Calculated properties

PET-OMat-S (machine-learned potential) predicts that Ag2Co7Sn3 in P3m1 has a unit cell volume of 175.8 Å³ and a number of formula units Z of 1.
DFT (PBEsol) predicts that TiIrCuIn in F-43m has a unit cell volume of 244.2 Å³ and a number of formula units Z of 4.
DFT (r2SCAN) predicts that TiSi6C7 in R3m has a unit cell volume (hexagonal axes, Z = 3) of 449.9 Å³.
PET-MAD-S 1.6 (machine-learned potential) predicts that Pb6S2TeSe3 in Amm2 has a unit cell volume of 711.4 Å³ and a number of atoms in the cell of 24.
MACE-MPA-0 (machine-learned potential) gives TiGeO4 in I-4m2 a unit cell volume (12 atoms) of 136.9 Å³ and a volume per atom of 11.41 Å³.
r2SCAN+D3(BJ)+SOC gives V4Mo3 in R-3m a unit cell volume (hexagonal axes, 21 atoms) of 292.5 Å³.
RPBE predicts that ferruccite (sodium fluoborate) in Cmcm has a unit cell volume of 320.3 Å³ and a number of atoms in the cell of 24.
rev-vdW-DF2 gives Cu2CrSe4 in Ama2 a unit cell volume of 597.0 Å³, a number of atoms in the cell of 28 and a volume per atom of 21.32 Å³.